Computed values

crystal  symmetry  functional  result
LaOI (lanthanum oxyiodide)  P4/nmm  HSE06+D3  unit cell volume (6 atoms) 147.9 Å³
copper zinc aluminum selenide CuZn2AlSe4  I-4  r2SCAN+rVV10  unit cell volume (16 atoms) 350.2 Å³
Sc3GaO6  P1  DFT (r2SCAN)  unit cell volume 228.2 Å³; number of atoms in the cell 20
cadmium mercury selenide Cd3HgSe4  R3m  DFT (LDA)  unit cell volume (hexagonal axes) 664.7 Å³; number of formula units Z 3
AuCu2  I4/mmm  EAM (force field)  unit cell volume (Z = 2) 82.17 Å³
SrBa2Br5Cl  Cm  DFT (PBEsol)  unit cell volume 618.1 Å³; number of formula units Z 2
cubic scandium fluoride  -  DFT (r2SCAN)  unit cell volume (4 atoms) 65.36 Å³
NdSbTe  P4/nmm  r2SCAN+rVV10  unit cell volume 178.9 Å³; number of atoms in the cell 6
lead germanide PbGe2  I4_1/amd  DFT (r2SCAN)  unit cell volume 345.0 Å³; number of atoms in the cell 12
Ca-Au-Cd compound CaAu2Cd5  Immm  DFT (r2SCAN)  unit cell volume (16 atoms) 357.8 Å³; volume per atom 22.36 Å³
beta-PbO2  P42/mnm  SOGGA  unit cell volume (6 atoms) 84.67 Å³; volume per atom 14.11 Å³
ZrTi3C2S2  P3m1  hybrid DFT (HSE06)  unit cell volume (8 atoms) 103.8 Å³
lead zinc tin sulfide PbZn2SnS4  Pmmm  PET-MAD-S 1.6 (machine-learned potential)  unit cell volume (Z = 1) 169.7 Å³
thallium strontium bromide TlSrBr3  Pnma  DFT (r2SCAN)  unit cell volume (Z = 4) 736.4 Å³; volume per atom 36.82 Å³
Mg2PtAg  P4/mmm  r2SCAN-L  unit cell volume (4 atoms) 67.87 Å³
tetragonal lanthanum oxychloride  -  r2SCAN+D4  unit cell volume 116.7 Å³; number of atoms in the cell 6